Simulation summary

Within r2SCAN, intermetallic Zr7Ir3 (P6_3mc) is found to have an ε_2 at 3 eV excluding the intraband (Drude) term of 16 and an ε_2 at 5 eV excluding the intraband (Drude) term of 10.
Within r²SCAN+rVV10, ordered Ba2AsI0.5Br0.5 (P2/m) is found to have a hull distance of 7 meV atom⁻¹, an E_coh of 4.06 eV atom⁻¹, a ρ_calc of 4.73 g cm⁻³ and a formation energy with SOC of -1.814 eV atom⁻¹.
Within r2SCAN, the silver gallium oxide AgGaO2 (I-42d) is found to have a C11 of 148 GPa, a C12 of 126 GPa, a C13 of 104 GPa, a C33 of 112 GPa, a C44 of 8.3 GPa and a C66 of 36.8 GPa.
Within r2SCAN, K2ZrGe2O7 (C2/c) (at 600 K) is found to have a cubic anharmonic force as a percentage of the harmonic force at classical thermal displacements of 23, a percentage contribution of four-phonon processes to the scattering of heat-carrying phonons of 29 and an off-diagonal contribution to lattice thermal conductivity in percent of 51.
Ti8AlSn2 (C2/m) was studied in r2SCAN, where its closest Ti–Ti contact distance equals 2.76 angstrom, its shortest Ti–Sn distance equals 2.83 angstrom and its shortest Ti–Al distance equals 2.85 angstrom.
IrSi on AlGaSb2(001) was studied in r²SCAN with HSE06 band edges (remark: this method failed a lab check: a barrier's change between two contacts on one III–V crystal; this method failed a lab check: a barrier's change between two nitrides or other such compounds on Si or Ge), where its n-type Schottky barrier equals 0.349 eV and its p-type Schottky barrier equals 0.499 eV.
Zinc on the nitrogen site in zinc tantalum nitride Zn2TaN3 (Cmc2_1) (site 4a at 0 0.35 0.86) was studied in HSE06 (remark: further charges may be stable), where its (-1/0) acceptor level above the valence band equals 2.61 eV, its (-1/0) acceptor level below the conduction band equals 0.88 eV, its (-2/-1) double acceptor level above the valence band equals 3.43 eV and its (-2/-1) double acceptor level below the conduction band equals 0.06 eV.
Within r2SCAN, the magnesium cadmium scandium nitride MgCdScN (P2/m) (3 + 3 superlattice) is found to have a cell volume per atom of 18.0 Å3/atom.
Ag2FeSbO6 (P2_1/c) was studied in r²SCAN+U, where its hull distance equals 135 meV atom⁻¹, its ρ_calc equals 7.03 g cm⁻³ and its formation energy with SOC equals -0.970 eV atom⁻¹.
C8H11N4NaO8 (P-1) was studied in r²SCAN+rVV10, where its C44 equals 25.4 GPa, its C55 equals 3.0 GPa, its C66 equals 4.5 GPa, its C14 equals 1.9 GPa, its C15 equals -0.1 GPa and its C16 equals 1.0 GPa.
4Hc-TaSe2 (P63mc) was studied in r²SCAN+rVV10, where its density of states at the Fermi level with spin-orbit coupling equals 0.51 per eV per atom.
Within r2SCAN, the gadolinium platinum germanide GdPtGe2 (Immm) is found to have a mean Bader basin volume V_Bader of Gd of 17.6 Å³, a mean Bader basin volume V_Bader of Pt of 23.0 Å³ and a mean Bader basin volume V_Bader of Ge of 18.8 Å³.
Within r²SCAN+rVV10, N-ended Ta2N (−12−11) with a Cu (111) overlayer is found to have a W_sep of 2.90 J/m^2, a W_ad (capped at 2γ_metal) of 2.90 J/m^2, a Young–Dupré contact angle of 56 deg and an interface spacing of 1.42 angstrom.
TiSiO4 (Pnc2) was studied in r2SCAN (remark: without LO-TO splitting), where its highest phonon wavenumber at q = 0 (without LO–TO splitting) equals 875 cm⁻¹.
ordered Rb0.5K0.5AgTe (P-3m1) was studied in MACE-MPA-0 (machine-learned potential), where its ΔH_f equals -0.68 eV atom⁻¹.
Ca7Ag3N2 (Cmmm) was studied in r2SCAN, where its ε_1 at 633 nm equals 3.5 and its imaginary part of the dielectric function at 633 nm equals 5.2.